Computed values

trigonal CoPdNi₄ (space group P3m1) by DFT (LDA) (remark: another spin order may be lower) → total spin moment 4.38 μB per formula unit
Ag2CO3 (space group P21/m) by HSE06+D3 → total spin moment 0.00 μB per formula unit